Computed values

| crystal | space group | functional | remark | result |
|---|---|---|---|---|
| tetragonal sodium lithium hafnium fluoride NaLi2HfF8 | I-4, No. 82 | r2SCAN | - | conventional cell volume (24 atoms) 274.3 Å³ |
| Ca3PF3 | P21/m | HSE06 | - | conventional cell volume 292.1 Å³; number of formula units Z 2 |
| Zn6InO8 | Fm-3m | MACE-MPA-0 (machine-learned potential) | - | cell volume V 868.0 Å³; number of formula units Z 4 |
| hexagonal hafnium diboride | - | PW91 | - | cell volume (Z = 1) 29.96 Å³ |
| monoclinic Ti4CO5 | C2/m, No. 12 | r2SCAN | - | unit cell volume (20 atoms) 217.0 Å³ |
| orthorhombic hafnium tantalum niobium nitride HfTaNbN3 | Imm2, No. 44 | PBEsol | - | unit cell volume 129.7 Å³; number of formula units Z 2 |
| cubic radium lanthanum protactinium oxide Ra2LaPaO6 | Fm-3m, No. 225 | HSE06 | - | unit cell volume (40 atoms) 747.6 Å³ |
| NaTl-type LiGa | - | PET-OMat-S (machine-learned potential) | - | conventional cell volume (Z = 8) 241.5 Å³ |
| SiGe | R3m | PET-OMat-S (machine-learned potential) | - | cell volume (hexagonal axes, 24 atoms) 526.7 Å³ |
| tetragonal CoNi2Ga intermetallic | P4/mmm, No. 123 | HSE06 | doubtful | unit cell volume (Z = 1) 46.88 Å³ |
| orthorhombic yttrium copper oxide Y3CuO | Cmcm, No. 63 | r2SCAN | - | unit cell volume (20 atoms) 407.6 Å³ |
| hexagonal Y2Ni7Al12 intermetallic | P-6, No. 174 | r2SCAN | - | unit cell volume (21 atoms) 309.3 Å³ |